DFT results

Crystal & Symmetry & Method & Result \\
\hline
Mg$_{12}$In$_3$Sn & P4/mmm & r2SCAN & interband imaginary permittivity ε″ at 3 eV 7.9; interband imaginary permittivity ε″ at 5 eV 1.2 \\
Mg$_4$AgAl & I422 & r2SCAN & interband imaginary permittivity ε″ at 0.5 eV 136; interband imaginary permittivity ε″ at 0.75 eV 70; interband imaginary permittivity ε″ at 1 eV 65; interband imaginary permittivity ε″ at 1.25 eV 47; interband imaginary permittivity ε″ at 1.5 eV 29; interband imaginary permittivity ε″ at 2 eV 15 \\
Sr$_2$Pd$_2$Ag & C2/c & r2SCAN & interband imaginary permittivity ε″ at 3 eV 7.7; interband imaginary permittivity ε″ at 5 eV 4.1 \\
ZrTi$_2$As & Cmcm & r2SCAN & interband imaginary permittivity ε″ at 3 eV 16; interband imaginary permittivity ε″ at 5 eV 9.0 \\
Ag$_5$GaAl$_2$ & Immm & r2SCAN & interband imaginary permittivity ε″ at 3 eV 6.7; interband imaginary permittivity ε″ at 5 eV 3.4 \\
Ti4VCo5 & P4/mmm & r2SCAN & interband imaginary permittivity ε″ at 3 eV 31; interband imaginary permittivity ε″ at 5 eV 9.0 \\
LaNiCuGaSn & P4/nmm & r2SCAN & interband imaginary permittivity ε″ at 0.5 eV 64; interband imaginary permittivity ε″ at 0.75 eV 33; interband imaginary permittivity ε″ at 1 eV 29; interband imaginary permittivity ε″ at 1.25 eV 24; interband imaginary permittivity ε″ at 1.5 eV 18; interband imaginary permittivity ε″ at 2 eV 12 \\
Nb$_4$WSi$_3$ & I4/mcm & r2SCAN & interband imaginary permittivity ε″ at 3 eV 18; interband imaginary permittivity ε″ at 5 eV 12 \\
Y$_4$SnBiSe$_2$ & P2/m & r2SCAN+rVV10 & interband imaginary permittivity ε″ at 0.5 eV 2.6; interband imaginary permittivity ε″ at 0.75 eV 5.6; interband imaginary permittivity ε″ at 1 eV 7.1; interband imaginary permittivity ε″ at 1.25 eV 8.2; interband imaginary permittivity ε″ at 1.5 eV 8.5; interband imaginary permittivity ε″ at 2 eV 9.4 \\
Mg3Ag4Ga2 & C2/m & r2SCAN & interband imaginary permittivity ε″ at 3 eV 10; interband imaginary permittivity ε″ at 5 eV 2.4 \\
KCuPaS$_4$ & P2$_1$/m & r2SCAN & interband imaginary permittivity ε″ at 3 eV 4.4; interband imaginary permittivity ε″ at 5 eV 3.8 \\
Li4PdCd & Cmcm & r2SCAN & interband imaginary permittivity ε″ at 0.5 eV 48; interband imaginary permittivity ε″ at 0.75 eV 25; interband imaginary permittivity ε″ at 1 eV 25; interband imaginary permittivity ε″ at 1.25 eV 13; interband imaginary permittivity ε″ at 1.5 eV 8.2; interband imaginary permittivity ε″ at 2 eV 4.8 \\
Cu$_4$Au$_4$In & I4/m & r2SCAN & interband imaginary permittivity ε″ at 3 eV 8.9; interband imaginary permittivity ε″ at 5 eV 5.1 \\
Sc$_2$TiSnC & P4/mmm & r2SCAN & interband imaginary permittivity ε″ at 3 eV 19; interband imaginary permittivity ε″ at 5 eV 8.0 \\
LaMg2Ga & Cmcm & r2SCAN & interband imaginary permittivity ε″ at 3 eV 8.7; interband imaginary permittivity ε″ at 5 eV 5.5 \\
Y4Ru2Rh & R-3m & r2SCAN & interband imaginary permittivity ε″ at 3 eV 12; interband imaginary permittivity ε″ at 5 eV 10 \\
Ca$_2$Ni$_4$GeP$_3$ & P-4m2 & r2SCAN & interband imaginary permittivity ε″ at 3 eV 5.9; interband imaginary permittivity ε″ at 5 eV 8.8 \\
Cd1 Er1 Ni4 & F$\bar{4}$3m, No. 216 & r2SCAN & interband imaginary permittivity ε″ at 0.5 eV 70; interband imaginary permittivity ε″ at 0.75 eV 77; interband imaginary permittivity ε″ at 1 eV 41; interband imaginary permittivity ε″ at 1.25 eV 41; interband imaginary permittivity ε″ at 1.5 eV 32; interband imaginary permittivity ε″ at 2 eV 17 \\
NiCu$_2$Zn$_6$ & P-3m1 & r2SCAN & interband imaginary permittivity ε″ at 0.5 eV 96; interband imaginary permittivity ε″ at 0.75 eV 50; interband imaginary permittivity ε″ at 1 eV 18; interband imaginary permittivity ε″ at 1.25 eV 11; interband imaginary permittivity ε″ at 1.5 eV 11; interband imaginary permittivity ε″ at 2 eV 18 \\
La$_5$Se$_6$ & C2/m & r2SCAN+rVV10 & interband imaginary permittivity ε″ at 3 eV 2.0; interband imaginary permittivity ε″ at 5 eV 6.9 \\
Zr$_2$Pt$_2$Al & P4/mbm & r2SCAN & interband imaginary permittivity ε″ at 0.5 eV 58; interband imaginary permittivity ε″ at 0.75 eV 31; interband imaginary permittivity ε″ at 1 eV 47; interband imaginary permittivity ε″ at 1.25 eV 32; interband imaginary permittivity ε″ at 1.5 eV 26; interband imaginary permittivity ε″ at 2 eV 18 \\
Ni8As2P & C2/m & r2SCAN & interband imaginary permittivity ε″ at 0.5 eV 78; interband imaginary permittivity ε″ at 0.75 eV 42; interband imaginary permittivity ε″ at 1 eV 36; interband imaginary permittivity ε″ at 1.25 eV 34; interband imaginary permittivity ε″ at 1.5 eV 29; interband imaginary permittivity ε″ at 2 eV 18 \\
ZrPd$_4$As$_2$ & P4$_2$/mnm & r2SCAN & interband imaginary permittivity ε″ at 3 eV 12; interband imaginary permittivity ε″ at 5 eV 7.3 \\
SrSn$_2$Te$_4$ & Cmcm & r2SCAN+rVV10 & interband imaginary permittivity ε″ at 3 eV 18; interband imaginary permittivity ε″ at 5 eV 6.6 \\
Sr$_2$PtAu$_3$In$_4$ & P-4m2 & r2SCAN & interband imaginary permittivity ε″ at 3 eV 5.5; interband imaginary permittivity ε″ at 5 eV 5.2 \\
Sc3Ni2IrSn3 & P-62m & r2SCAN & interband imaginary permittivity ε″ at 3 eV 15; interband imaginary permittivity ε″ at 5 eV 9.0 \\
TiGaGe & Cmcm & r2SCAN & interband imaginary permittivity ε″ at 3 eV 21; interband imaginary permittivity ε″ at 5 eV 16 \\
MgNi$_6$ZnN$_2$ & Fm-3m & r2SCAN & interband imaginary permittivity ε″ at 3 eV 13; interband imaginary permittivity ε″ at 5 eV 9.0 \\
V$_6$SnSb & Pm-3 & r2SCAN & interband imaginary permittivity ε″ at 3 eV 18; interband imaginary permittivity ε″ at 5 eV 6.3 \\
RhIr2 & P-3m1 & r2SCAN & interband imaginary permittivity ε″ at 3 eV 16; interband imaginary permittivity ε″ at 5 eV 4.5 \\
CaTaAs$_2$ & R-3m & r2SCAN & interband imaginary permittivity ε″ at 3 eV 9.0; interband imaginary permittivity ε″ at 5 eV 12 \\
BiMoS & C2/m & r2SCAN+rVV10 & interband imaginary permittivity ε″ at 3 eV 18; interband imaginary permittivity ε″ at 5 eV 11 \\